{"formula": "hexagonal DyLiGe", "sg": "P-62m", "xc": "r2SCAN", "remark": "metallic, and in good metals electrons carry most of the heat", "K/μ": 1.24, "longitudinal speed of sound [km s⁻¹]": 4.51, "transverse sound velocity [km s⁻¹]": 2.81, "vm [km s⁻¹]": 3.09, "Debye temperature [K]": 338, "amorphous limit of the lattice thermal conductivity [W/(m·K)]": 0.76}
{"formula": "cubic Al₂Y₆ON", "sg": "Fm-3m", "xc": "r2SCAN", "remark": "metallic, and in good metals electrons carry most of the heat", "K/μ": 1.39, "longitudinal speed of sound [km s⁻¹]": 6.10, "transverse sound velocity [km s⁻¹]": 3.70, "vm [km s⁻¹]": 4.08, "Debye temperature [K]": 438, "amorphous limit of the lattice thermal conductivity [W/(m·K)]": 0.98}
{"formula": "triclinic PdBi₁₄Br₁₆", "sg": "P-1", "xc": "r²SCAN+rVV10", "K/μ": 3.07, "longitudinal speed of sound [km s⁻¹]": 2.00, "transverse sound velocity [km s⁻¹]": 0.96, "vm [km s⁻¹]": 1.08, "Debye temperature [K]": 98, "amorphous limit of the lattice thermal conductivity [W/(m·K)]": 0.21}
{"formula": "orthorhombic AlGa₃Sc₄", "sg": "Pmm2", "xc": "r2SCAN", "remark": "metallic, and in good metals electrons carry most of the heat", "K/μ": 1.75, "longitudinal speed of sound [km s⁻¹]": 5.73, "transverse sound velocity [km s⁻¹]": 3.27, "vm [km s⁻¹]": 3.63, "Debye temperature [K]": 397, "amorphous limit of the lattice thermal conductivity [W/(m·K)]": 0.92}